1. hexagonal NdRh3B2 (space group P6/mmm): r²SCAN energy width ΔE of the hyperbolic window 0.00 eV, mean imaginary part of the interband dielectric function from 800 to 2500 nm 31
2. orthorhombic Mg2AgGa3 (space group Fmmm): r²SCAN energy width ΔE of the hyperbolic window 0.00 eV, mean imaginary part of the interband dielectric function from 800 to 2500 nm 31
3. hexagonal Sc3Pt2In3 (space group P-62m): r²SCAN energy width ΔE of the hyperbolic window 0.00 eV, mean imaginary part of the interband dielectric function from 800 to 2500 nm 37
4. orthorhombic LaYRh2 (space group Amm2): r²SCAN energy width ΔE of the hyperbolic window 0.00 eV, mean imaginary part of the interband dielectric function from 800 to 2500 nm 41
5. orthorhombic Zr2CuN (space group Cmcm): r²SCAN energy width ΔE of the hyperbolic window 0.00 eV, mean imaginary part of the interband dielectric function from 800 to 2500 nm 33
6. tetragonal Zr2MnRu (space group P4/mmm): r²SCAN energy width ΔE of the hyperbolic window 0.00 eV, mean imaginary part of the interband dielectric function from 800 to 2500 nm 49
7. tetragonal Ca2La2Ir (space group P4/mmm): r²SCAN energy width ΔE of the hyperbolic window 0.00 eV, mean imaginary part of the interband dielectric function from 800 to 2500 nm 30
8. Pd3BiSb2 (space group Cmcm): r²SCAN energy width ΔE of the hyperbolic window 0.00 eV, mean imaginary part of the interband dielectric function from 800 to 2500 nm 49
9. rhombohedral BaNi2Cu (space group R3m): r²SCAN energy width ΔE of the hyperbolic window 0.02 eV, mean imaginary part of the interband dielectric function from 800 to 2500 nm 18
10. orthorhombic Mg5Pt (space group Cmcm): r²SCAN energy width ΔE of the hyperbolic window 0.00 eV, mean imaginary part of the interband dielectric function from 800 to 2500 nm 55
11. hexagonal BaPt3Ag2 (space group P6/mmm): r²SCAN energy width ΔE of the hyperbolic window 0.00 eV, mean imaginary part of the interband dielectric function from 800 to 2500 nm 18
12. tetragonal Ba2RhAu3Sn4 (space group P-4m2): r²SCAN energy width ΔE of the hyperbolic window 0.00 eV, mean imaginary part of the interband dielectric function from 800 to 2500 nm 31
13. orthorhombic LaAgAl2 (space group Cmcm): r²SCAN energy width ΔE of the hyperbolic window 0.00 eV, mean imaginary part of the interband dielectric function from 800 to 2500 nm 24
14. Ca3IrAg (space group Fmmm): r²SCAN energy width ΔE of the hyperbolic window 0.00 eV, mean imaginary part of the interband dielectric function from 800 to 2500 nm 31
15. tetragonal Sc2Ru5GaB2 (space group P4/mbm): r²SCAN energy width ΔE of the hyperbolic window 0.00 eV, mean imaginary part of the interband dielectric function from 800 to 2500 nm 41
16. orthorhombic Y3Ni4Zn2 (space group Amm2): r²SCAN energy width ΔE of the hyperbolic window 0.00 eV, mean imaginary part of the interband dielectric function from 800 to 2500 nm 40
17. tetragonal Pt5AuSi (space group P4/mmm): r²SCAN energy width ΔE of the hyperbolic window 0.00 eV, mean imaginary part of the interband dielectric function from 800 to 2500 nm 32
18. trigonal Y2ZrIr3 (space group P-3m1): r²SCAN energy width ΔE of the hyperbolic window 0.00 eV, mean imaginary part of the interband dielectric function from 800 to 2500 nm 32
19. monoclinic Cu2Au2Ga (space group C2/c): r²SCAN energy width ΔE of the hyperbolic window 0.00 eV, mean imaginary part of the interband dielectric function from 800 to 2500 nm 44
20. tetragonal Hf2Ni9As (space group P4/mmm): r²SCAN energy width ΔE of the hyperbolic window 0.00 eV, mean imaginary part of the interband dielectric function from 800 to 2500 nm 38
21. tetragonal Rh6PdPt (space group P4/mmm): r²SCAN energy width ΔE of the hyperbolic window 0.00 eV, mean imaginary part of the interband dielectric function from 800 to 2500 nm 69
22. tetragonal Sr2MgRh2 (space group P4/mbm): r²SCAN energy width ΔE of the hyperbolic window 0.00 eV, mean imaginary part of the interband dielectric function from 800 to 2500 nm 23
23. tetragonal ZrTa3Nb4 (space group P4/mmm): r²SCAN energy width ΔE of the hyperbolic window 0.00 eV, mean imaginary part of the interband dielectric function from 800 to 2500 nm 20
24. hexagonal Hf3Rh2Ga3 (space group P-62m): r²SCAN energy width ΔE of the hyperbolic window 0.00 eV, mean imaginary part of the interband dielectric function from 800 to 2500 nm 42
25. Ca2Zn6Si3 (space group P-62m): r²SCAN energy width ΔE of the hyperbolic window 0.11 eV, mean imaginary part of the interband dielectric function from 800 to 2500 nm 16
26. tetragonal Li4Hg3Bi (space group I4/mmm): r²SCAN energy width ΔE of the hyperbolic window 0.09 eV, mean imaginary part of the interband dielectric function from 800 to 2500 nm 39
27. orthorhombic YRhAl2 (space group Cmcm): r²SCAN energy width ΔE of the hyperbolic window 0.00 eV, mean imaginary part of the interband dielectric function from 800 to 2500 nm 30
28. Zr3RhS (space group Cmcm): r²SCAN energy width ΔE of the hyperbolic window 0.00 eV, mean imaginary part of the interband dielectric function from 800 to 2500 nm 38
29. monoclinic Ca3Pd4Ga2 (space group C2/m): r²SCAN energy width ΔE of the hyperbolic window 0.00 eV, mean imaginary part of the interband dielectric function from 800 to 2500 nm 31
30. La3YS4 (space group C2/m): r²SCAN energy width ΔE of the hyperbolic window 0.00 eV, mean imaginary part of the interband dielectric function from 800 to 2500 nm 5.5
31. hexagonal SrPtAl9 (space group P63/mmc): r²SCAN energy width ΔE of the hyperbolic window 0.00 eV, mean imaginary part of the interband dielectric function from 800 to 2500 nm 55